Calculated properties

BiCeFe2O6 (Pc) was studied in r²SCAN+U, where its distance to the next valence band of its spin equals 0.00 eV and its distance to the valence top of the other spin equals 1.74 eV. FeSeO4 (Cmcm) was studied in r²SCAN+U, where its distance to the next valence band of its spin equals 1.23 eV. C14H34CuN4O18S2 (P-1) was studied in r²SCAN+rVV10, where its distance to the next valence band of its spin equals 0.59 eV and its distance to the valence top of the other spin equals 0.59 eV. Li4O6RuSb (C2) was studied in r2SCAN, where its distance to the next valence band of its spin equals 0.15 eV. Within r2SCAN, Rb2Rh2S6U (C2/m) is found to have a distance to the next valence band of its spin of 0.01 eV. Within r²SCAN+U, NbO6V2 (P1) is found to have a distance to the next valence band of its spin of 0.00 eV. Within r²SCAN+U, F2FeO2Sb (C2/c) is found to have a distance to the next valence band of its spin of 0.10 eV. Within r²SCAN+U, 15R-BaMnO3 is found to have a distance to the next valence band of its spin of 0.00 eV. Within r²SCAN+U, AuMnO3 (P2_1/m) is found to have a distance to the next valence band of its spin of 0.07 eV. NdSmBr5 (P21/m) was studied in r²SCAN+rVV10, where its distance to the next valence band of its spin equals 0.00 eV. Within r2SCAN, Li3NpSe4 (P2/c) is found to have a distance to the next valence band of its spin of 0.03 eV. Ag2CuAlO4 (P2/m) was studied in r2SCAN, where its distance to the next valence band of its spin equals 0.00 eV. Bi4Mn2Nb4O23Sr4 (C2/m) was studied in r²SCAN+U, where its distance to the next valence band of its spin equals 0.65 eV. Cs2I6U (Fm-3m) was studied in r²SCAN+U, where its distance to the next valence band of its spin equals 0.00 eV.